1. orthorhombic SrMgS4 (I222): r²SCAN+D3(BJ)-ATM unit cell volume (12 atoms) 261.1 Å³, volume per atom 21.76 Å³
2. tetragonal Hf2VRh (P4/mmm): DFT-r2SCAN cell volume (4 atoms) 71.00 Å³